Calculated properties

r²SCAN run on Lu3Ge4 (Cmcm) finished: plasma frequency = 3.37 eV, Fermi velocity v_F (rms) = 6.04 ×10⁵ m/s, product of resistivity and mean free path = 27.1 ×10⁻¹⁶ Ω m², min. plasma freq. = 2.90 eV, maximum plasma energy ħω_p = 3.75 eV, resistivity–mean free path product along the best axis = 22.3 ×10⁻¹⁶ Ω m²
r²SCAN run on LiGe3P3 (No. 26) finished: band gap pressure coefficient = -41.8 meV/GPa, calculated band gap volume deformation potential = 1.47 eV, calculated a_V (lowest direct gap) = 1.85 eV, bulk modulus of elasticity = 35.1 GPa
HSE06+SOC run on SrGaSbO5 (C2/c), holes finished: largest ratio of power factor to scattering time at 300 K = 14 ×10¹⁰ W/(m K² s), largest ratio of power factor to scattering time at 600 K = 20 ×10¹⁰ W/(m K² s), largest ratio of power factor to scattering time at 900 K = 21 ×10¹⁰ W/(m K² s)
r²SCAN run on Ir2Cd3H12 (No. 1) finished: C11 = 99.3 GPa, C12 = 35.1 GPa, C13 = 23.6 GPa, C22 = 68.4 GPa, C23 = 5.2 GPa, C33 = 77.4 GPa
r2SCAN with HSE06 band edges run on KBi4F13 (No. 82), O_F, Wyckoff 2c, x = 0, y = 0.5, z = 0.25, in the chemical potential limit that most favors the defect (remark: further charges may be stable) finished: formation energy in the +3 charge state with the Fermi level at the valence band maximum = -1.37 eV, formation energy in the +2 charge state with the Fermi level at the valence band maximum = -0.24 eV, formation energy in the +1 charge state with the Fermi level at the valence band maximum = 0.74 eV, formation energy in the 0 charge state with the Fermi level at the valence band maximum = 1.98 eV, formation energy in the -1 charge state with the Fermi level at the valence band maximum = 3.37 eV
r²SCAN run on Ag2PtF6 (No. 136) finished: mean atomic volume = 15.6 A^3/atom
r²SCAN run on Pr5Co19B6 (P6/mmm) finished: occupation n_5d per Pr atom = 2.5, band center ε_5d − E_F of occupied Pr states = -2.85 eV, occupation n_3d per Co atom = 7.8, band center ε_3d − E_F of occupied Co states = -2.33 eV, occupation n_2p per B atom = 2.6, band center ε_2p − E_F of occupied B states = -3.88 eV
r²SCAN run on Li5TcO6 (C2/m) finished: highest phonon frequency ω_max = 778 cm^-1, frequency of the highest longitudinal optical (LO) mode at the Γ point = 777 cm^-1, phonon band center = 393 cm^-1, Debye temperature from the mean phonon frequency = 753 K, maximum phonon gap width Δω_max = 0 cm^-1, vibrational zero-point energy = 73.0 meV/atom
r²SCAN run on RaBi2F12 (No. 1) finished: m_h* at 4° from [1−10] = 9.2 m_0
r2SCAN+rVV10 with HSE06 band edges run on Cu3InTiTe4 (No. 11), V_Te, 2e site at (0.53, 0.25, 0.53), most favorable growth conditions for the defect (remark: By its imaginary polar vibration the perfect crystal would distort at 0 K, and these numbers are for the undistorted form) finished: formation energy ΔE_f with the Fermi level at the center of the bandgap = 1.52 eV
r2SCAN+rVV10 run on KAgSc2Br8 (P2/m) finished: electron effective mass m* = 2.30 m_0
SevenNet-0+D3(BJ) (machine-learned potential) run on TaMoReSe6 (No. 8) finished: lowest q = 0 optical phonon frequency ν_opt (minus sign if imaginary) = 40.45 cm^-1
HSE06+SOC run on CaPtGe2 (No. 71) finished: Seebeck tensor component S_cc at 300 K without doping = -8 μV K⁻¹, Seebeck tensor component S_cc at 600 K without doping = -17 μV K⁻¹, Seebeck tensor component S_cc at 900 K without doping = -25 μV K⁻¹
r2SCAN+U run on CuHgH2F6 (P21/c) finished: hull distance = 37 meV/atom, theoretical density = 5.21 g cm⁻³, formation energy with SOC = -1.674 eV/atom
r²SCAN run on HfTi3In2C2 (No. 156) finished: interband ε_2 averaged over 800–2500 nm = 24
r²SCAN run on Ni2GaSe3 (No. 9) finished: band center ε_4p − E_F of occupied Se states = -4.12 eV